Simulation summary

| Crystal | Space group | Theory | Result |
|---|---|---|---|
| hexagonal CaP | P$\bar{6}$m2 | PBEsol | unit cell volume (4 atoms) 93.29 Å³ |
| rhombohedral BiTbTe$_3$ | R3m | r²SCAN+rVV10 | unit cell volume (hexagonal axes) 518.5 Å³; number of formula units Z 3 |
| MgSnP2 | I-42d | GAM | unit cell volume (16 atoms) 402.6 Å³; volume per atom 25.16 Å³ |
| tetragonal SbAsO$_4$ | I4$_1$md | HSE06 | unit cell volume (Z = 4) 298.3 Å³ |
| orthorhombic SnGe$_3$ | Imm2 | r2SCAN | unit cell volume 412.4 Å³; number of formula units Z 4; volume per atom 25.77 Å³ |
| GeSi10C | P3m1 | PBEsol | unit cell volume 223.2 Å³; number of formula units Z 1 |
| monoclinic Zn$_4$Pt$_4$AgCuLa$_2$ | P2/m | SevenNet-0 (machine-learned potential) | unit cell volume (Z = 1) 220.8 Å³ |
| cubic Au$_3$Y$_3$Sb$_4$ | I$\bar{4}$3d | PET-MAD-S 1.6 (machine-learned potential) | unit cell volume (40 atoms) 970.9 Å³ |
| tetragonal Cu$_2$LaP$_2$ | P4/nmm | r2SCAN | unit cell volume (Z = 2) 167.9 Å³; volume per atom 16.79 Å³ |
| tetragonal PdIrLaSb$_2$ | P4/nmm | SevenNet-0 (machine-learned potential) | unit cell volume 227.4 Å³; number of formula units Z 2; volume per atom 22.74 Å³ |
| Cs2AgAuCl6 | I4/mmm | PBEsol | unit cell volume (20 atoms) 569.6 Å³ |
| triclinic RuIn$_2$BaO$_6$ | P$\bar{1}$ | r2SCAN | unit cell volume 536.8 Å³; number of atoms in the cell 40 |
| monoclinic LiTa$_2$ | P2$_1$/m | PBEsol | unit cell volume (Z = 2) 104.3 Å³; volume per atom 17.39 Å³ |
| Pb6GeSi5 | P3m1 | SOGGA | unit cell volume 349.6 Å³; number of formula units Z 1 |
| Sc5C3As | Pnnm | r2SCAN | unit cell volume (72 atoms) 1113 Å³ |
| monoclinic SnZrO$_3$ | P2$_1$/c | r2SCAN | unit cell volume 285.8 Å³; number of formula units Z 4; volume per atom 14.29 Å³ |
| cubic AlNb | Fd$\bar{3}$m | PBEsol | unit cell volume (16 atoms) 262.1 Å³ |
| orthorhombic GaK$_6$P$_5$ | Pmmn | r²SCAN+rVV10 | unit cell volume (Z = 2) 687.6 Å³; volume per atom 28.65 Å³ |
| orthorhombic LiGeNO | Pca2$_1$ | MACE-MPA-0 (machine-learned potential) | unit cell volume 181.7 Å³; number of atoms in the cell 16 |
| triclinic CuBi$_3$Cs$_{12}$O$_{11}$ | P1 | r²SCAN+rVV10 | unit cell volume 741.4 Å³; number of formula units Z 1 |
| NaLiCu2Se2 | Immm | MACE-MPA-0 (machine-learned potential) | unit cell volume (24 atoms) 621.8 Å³; volume per atom 25.91 Å³ |
| tetragonal PtRh | P4/nmm | MS1 | unit cell volume (4 atoms) 56.80 Å³ |
| orthorhombic KHCO$_2$ | Cmcm | r2SCAN | unit cell volume (Z = 4) 273.8 Å³; volume per atom 13.69 Å³ |
| trigonal HgCd$_2$S$_2$Te | P3m1 | PET-OMat-S (machine-learned potential) | unit cell volume 177.8 Å³; number of atoms in the cell 6 |